DFT results

| compound | symmetry | method | remark | result |
|---|---|---|---|---|
| Ni$_2$GeS$_4$ | I$\bar{4}$2m | r2SCAN+rVV10 | - | unit cell volume 252.6 Å³; number of atoms in the cell 14; volume per atom 18.04 Å³ |
| Ta$_3$W$_2$In | P4/nmm | DFT (r2SCAN) | - | volume of the conventional unit cell 443.5 Å³; number of formula units Z 4 |
| NaAlSe$_2$O$_8$ | C2/m | DFT-PBEsol | - | unit cell volume 309.4 Å³; number of atoms in the cell 24 |
| Mn3NiZn4 | Cmmm | SevenNet-l3i5 (machine-learned potential) | - | unit cell volume (Z = 2) 211.4 Å³ |
| Ge$_2$SbPTe$_6$ | Pm | rev-vdW-DF2 | - | conventional cell volume 285.9 Å³; number of atoms in the cell 10 |
| wurtzite CuCl | P63mc | PET-OMAD-S+D3(BJ) (machine-learned potential) | - | cell volume (Z = 2) 71.37 Å³ |
| NaZnSb | P4/nmm | r2SCAN+rVV10 | - | cell volume V 142.9 Å³; number of atoms in the cell 6; volume per atom 23.81 Å³ |
| InGa3P3Sb | Pm | MACE-MPA-0+D3(BJ) (machine-learned potential) | - | cell volume V 189.4 Å³; number of atoms in the cell 8; volume per atom 23.68 Å³ |
| tetragonal GdAg8Hg15ZnB7Se32 | P-4 | r2SCAN+rVV10 | - | unit cell volume (Z = 1) 1539 Å³ |
| CaAg4Bi | F-43m | PET-MAD-S 1.6 (machine-learned potential) | - | unit cell volume 513.0 Å³; number of formula units Z 4; volume per atom 21.37 Å³ |
| In$_2$TlAlSb$_4$ | P$\bar{4}$m2 | DFT-PBE | - | unit cell volume (Z = 1) 283.1 Å³ |
| KNa$_2$AsO$_4$ | I$\bar{4}$2m | DFT (r2SCAN) | - | unit cell volume 238.0 Å³; number of formula units Z 2; volume per atom 14.87 Å³ |
| Zr$_6$AgAl | I4/mmm | DFT (r2SCAN) | - | conventional cell volume 348.0 Å³; number of atoms in the cell 16; volume per atom 21.75 Å³ |
| ZnSn5 | Cmmm | PET-OMat-S (machine-learned potential) | doubtful: it relaxed to a cell whose proportions differ from the given one's by over 8% | volume of the unit cell 314.0 Å³; number of atoms in the cell 12; volume per atom 26.17 Å³ |
| Ti$_5$Si$_3$ | P6$_3$/mcm | vdW-DF3-opt2 | - | cell volume (Z = 2) 243.7 Å³; volume per atom 15.23 Å³ |
| BPON2 | P21 | DFT (r2SCAN) | - | cell volume V (Z = 2) 91.30 Å³ |
| ε-CoSi | - | AM05 | - | unit cell volume 84.23 Å³; number of formula units Z 4 |
| MnFe$_3$ | P6$_3$/mmc | MEAM (force field) | - | unit-cell volume 95.10 Å³; number of formula units Z 2 |
| KB$_6$ | Pm$\bar{3}$m | vdW-DF-cx | - | unit-cell volume 74.97 Å³; number of formula units Z 1 |
| Rb3K2Au4Cl | R-3m | DFT (r2SCAN) | - | volume of the conventional unit cell (hexagonal axes) 967.8 Å³; number of atoms in the cell 30 |
| Ag$_3$Au$_3$H$_4$F$_2$ | Cm | PET-MAD-S 1.6 (machine-learned potential) | - | volume of the conventional unit cell 322.9 Å³; number of formula units Z 2 |
| Ce4N2Se3 | Pnma | DFT (r2SCAN) | - | unit-cell volume (36 atoms) 875.9 Å³ |
| Ca$_3$Mn$_2$O$_5$ | Immm | DFT (r2SCAN) | - | cell volume V 247.7 Å³; number of atoms in the cell 20; volume per atom 12.39 Å³ |
| Ta$_4$NbV$_2$ | Cmmm | hybrid DFT (HSE06) | - | conventional cell volume 235.4 Å³; number of formula units Z 2 |